- monoclinic Y2Ge2O7 (space group C2/m, #12), (001) plane strained biaxially by +2%, remaining dimensions unchanged: r2SCAN (remark: doubtful: two programs disagree under PBEsol) frequency of the lowest Γ-point optical mode (negative values denote imaginary frequencies) 56.13 cm⁻¹
- Li2AlF5 (space group P4/mmm): LDA frequency of the lowest Γ-point optical mode (negative values denote imaginary frequencies) -257.7 cm⁻¹
- tetragonal IrPdGe4 (space group P4/mmm, #123): r2SCAN frequency of the lowest Γ-point optical mode (negative values denote imaginary frequencies) 89.87 cm⁻¹
- monoclinic Nb5VMo2 (space group C2, #5), uniaxial strain ∥ [100]: -3%: PET-OMat-S (machine-learned potential) frequency of the lowest Γ-point optical mode (negative values denote imaginary frequencies) 142.8 cm⁻¹